Computed values

According to r²SCAN, Mg2GeO4 (Pnma, #62) has a specific heat c at T = 300 K of 0.694 J/(g K). At the r²SCAN level, SC16 GaAs (Pa-3) shows a specific heat c at T = 300 K of 0.326 J/(g K). At the r²SCAN level, beta-Ga2Se3 (Cc, #9) shows a specific heat c at T = 300 K of 0.314 J/(g K).